First-principles data

crystal & symmetry & functional & remark & formation energy [eV atom⁻¹] \\
\hline
Al1 Ge3 Ti5 & P6$_3$/mcm & r2SCAN & - & -0.6 \\
Hf2 Ru1 & P-3m1 & HSE06 & - & -0.4 \\
As3 Ga1 In4 Sb2 & Cm & SCAN+rVV10 & doubtful: it includes the strain energy of another functional's geometry & -0.2 \\
O2 Pd1 Rb2 & Immm & r2SCAN & - & -1.1 \\
Cs1 Cu1 S1 & Cmcm & r²SCAN+D3(BJ) & doubtful: it includes the strain energy of another functional's geometry & -0.9 \\
Al4GaSb5 & I-4 & PBEsol & - & -0.1 \\
Ca12Zn6Sn & Im-3 & r2SCAN & - & -0.3 \\
Co1 F4 Ni1 & Cmmm & r²SCAN+U & - & -2.3 \\
Cd2 Hg2 Te5 Zn1 & Imm2 & LDA & - & -0.2 \\
O3 Sc1 Y1 & R-3 & r2SCAN & - & -3.8 \\
MAX-phase Zr$_2$GaC & - & MS0 & - & -0.8 \\
C2 N1 Re9 & P-62m & r²SCAN+rVV10 & doubtful: it includes the strain energy of another functional's geometry & -0.1 \\
CaY5 & P-62m & r2SCAN & - & 0.0 \\
Cu2PdBr8 & C2/m & r²SCAN+rVV10 & - & -0.3 \\
Al3 Hf2 W1 & R-3m & r2SCAN & - & -0.4 \\
Al1 Ni1 O8 W2 & P2 & r²SCAN+U & - & -2.3 \\